Calculated properties

| Crystal | Space group | Case | Theory | Remark | Result |
|---|---|---|---|---|---|
| wurtzite GaN | P63mc | Be on Ga's site next to Ca on Ga's site | DFT (r2SCAN) | - | lowest energy found at a separation of 4.5 Å relative to the nearest-neighbor pair (charge state -2) -0.06 eV |
| zinc-blende InP | F-43m | C on P's site next to Cd on In's site | DFT (r2SCAN) | C_P–Cd_In can rearrange into a lower defect | lowest energy found at a separation of 4.9 Å relative to the nearest-neighbor pair (charge state -2) -0.24 eV |
| aluminum nitride (AlN) | - | O–B complex (ON–BAl) | DFT (r2SCAN) | - | lowest energy found at a separation of 3.08 Å relative to the nearest-neighbor pair (charge state +1) 0.76 eV; lowest energy found at a separation of 3.64 Å relative to the nearest-neighbor pair (charge state +1) 0.82 eV; lowest energy found at a separation of 4.37 Å relative to the nearest-neighbor pair (charge state +1) 0.86 eV |